First-principles data

At the PET-OMAD-S (machine-learned potential) level, hexagonal close-packed ruthenium (Ru) (at 1.5 gigapascals) shows an entropy at 298.15 K of 26.62 J/(mol K). In the lab, Ru (P63/mmc) at ambient pressure shows a standard entropy of 6.82 cal/(mol K) (298 K, low-temperature calorimetry).

At the PET-OMAD-S (machine-learned potential) level, NaSnP (space group P6$_{3}$mc) shows an entropy at 298.15 K of 111.30 J/(mol K).

According to DFT-PBEsol, wurtzite zinc sulphide (ZnS) (space group P6$_{3}$mc) (at 7.5 gigapascals) has an entropy at 298.15 K of 56.76 J/(mol K). As measured, ZnS (F-43m) at ambient pressure has a standard entropy of 57.7 J/(mol K) (298 K, more stable of two crystalline forms).

At the PET-OMAD-S (machine-learned potential) level, hcp strontium (Sr) (space group P6$_{3}$/mmc) shows an entropy at 298.15 K of 54.27 J/(mol K). As measured, Sr (Fm-3m) has a standard entropy of 55 J/(mol K) (298 K).

According to PET-OMAD-S (machine-learned potential), BaAgBi (space group P6$_{3}$/mmc) has an entropy at 298.15 K of 158.04 J/(mol K).

According to PET-OMAD-S (machine-learned potential), KNaTe (space group P4/nmm) has an entropy at 298.15 K of 136.17 J/(mol K).

At the DFT-PBEsol level, KZnSb (space group P6$_{3}$/mmc) shows an entropy at 298.15 K of 131.31 J/(mol K).

At the PET-OMAD-S (machine-learned potential) level, RbTlO$_{2}$ (space group R$\bar{3}$m) shows an entropy at 298.15 K of 126.84 J/(mol K).

According to DFT-PBEsol, 2H-copper gallium oxide (CuGaO2) (space group P6$_{3}$/mmc) has an entropy at 298.15 K of 84.56 J/(mol K). Experiment gives CuGaO2 (R-3m) a standard entropy of 83.3 J/(mol K) (298 K).

At the DFT-PBEsol level, InBN$_{2}$ (space group P$\bar{4}$m2) shows an entropy at 298.15 K of 55.20 J/(mol K).

According to DFT-PBEsol, 2H-CuAlO2 (space group P63/mmc) has an entropy at 298.15 K of 66.24 J/(mol K). As measured, CuAlO2 (R-3m) has a standard entropy of 16 cal/(mol K) (298 K).

At the PET-OMAD-S (machine-learned potential) level, wurtzite AlP (space group P63mc) shows an entropy at 298.15 K of 43.92 J/(mol K). In experiments on AlP (F-43m), the standard entropy is 11.3 cal/(mol K) (298 K).

According to DFT-PBEsol, CaGaSnH (space group P3m1) has an entropy at 298.15 K of 121.84 J/(mol K).

At the DFT-PBEsol level, ordered GaAs$_{0.75}$Sb$_{0.25}$ (space group P3m1) shows an entropy at 298.15 K of 69.86 J/(mol K).

According to PET-OMAD-S (machine-learned potential), Pb$_{3}$STe$_{2}$ (space group P$\bar{3}$m1) has an entropy at 298.15 K of 320.46 J/(mol K).

At the PET-OMAD-S (machine-learned potential) level, ordered AlP$_{0.5}$As$_{0.5}$ (space group P3m1) shows an entropy at 298.15 K of 50.34 J/(mol K).

At the DFT-PBEsol level, Ba$_{2}$NCl (space group R$\bar{3}$m) shows an entropy at 298.15 K of 160.68 J/(mol K).

According to DFT-PBEsol, ordered Cd$_{0.5}$Zn$_{0.5}$S (space group P3m1) has an entropy at 298.15 K of 66.70 J/(mol K).

At the DFT-PBEsol level, w-indium nitride (InN) (at 3 gigapascals) shows an entropy at 298.15 K of 45.40 J/(mol K). Experiment gives InN (P63mc) at ambient pressure a standard entropy of 44 J/(mol K) (298 K).

According to PET-OMAD-S (machine-learned potential), AlBNP (space group R3m) has an entropy at 298.15 K of 44.84 J/(mol K).

At the DFT-PBEsol level, wurtzite AlN (space group P63mc) (at 5 GPa) shows an entropy at 298.15 K of 20.36 J/(mol K). When AlN (wurtzite, P63mc) at ambient pressure is measured, the standard entropy is 20 J/(mol K) (298 K).

At the DFT-PBEsol level, MgPt (space group P$\bar{6}$m2) shows an entropy at 298.15 K of 70.34 J/(mol K).

According to DFT-PBEsol, NiAs-type ScTe (space group P63/mmc) has an entropy at 298.15 K of 74.50 J/(mol K).

According to DFT-PBEsol, RuMo (space group P$\bar{6}$m2) has an entropy at 298.15 K of 64.72 J/(mol K).